When chalcopyrite CuAlSe2 (I-42d) is calculated with PET-OMAD-S+D3(BJ) (machine-learned potential), the unit cell volume (Z = 4) is 329.9 Å³.
We ran r²SCAN on Zn4Pt (Im-3m, #229) and found that its cell volume (10 atoms) is 187.4 Å³ and its volume per atom is 18.74 Å³.
When InRu4Sc5 (P4/mmm, #123) is calculated with MACE-MPA-0 (machine-learned potential), the volume of the conventional unit cell is 177.6 Å³ and the number of formula units Z is 1.
When AlZn3ScO6 (R3m, #160) is calculated with PBEsol, the volume of the conventional unit cell (hexagonal axes) is 367.3 Å³ and the number of atoms in the cell is 33.
When Fe5O4S (P6_3/mmc, #194) is calculated with r²SCAN, the unit cell volume is 213.6 Å³, the number of atoms in the cell is 20 and the volume per atom is 10.68 Å³.
We ran PET-OMat-S (machine-learned potential) on rock-salt lead(II) telluride and found that its unit cell volume (Z = 4) is 283.9 Å³.
When C22H22I8N4S4 (P-1, #2) is calculated with r2SCAN+rVV10, the unit cell volume is 913.8 Å³, the number of atoms in the cell is 60 and the volume per atom is 15.23 Å³.
We ran EAM (force field) on Ni2Pt7Co3Fe2 (P4mm, #99) and found that its unit-cell volume (14 atoms) is 179.0 Å³.
When PdSeS (P2_12_12_1, #19) is calculated with r2SCAN+rVV10, the volume of the unit cell (Z = 4) is 246.4 Å³.
When RaYAgTe3 (Cmcm) is calculated with r2SCAN+rVV10, the volume of the conventional unit cell is 794.2 Å³ and the number of formula units Z is 4.
When CoNi2Si4 (R-3m) is calculated with LDA, the unit cell volume (hexagonal axes) is 260.3 Å³ and the number of formula units Z is 3.
When InAgRb2Br6 (I4/m, #87) is calculated with r2SCAN+rVV10, the cell volume (20 atoms) is 633.4 Å³ and the volume per atom is 31.67 Å³.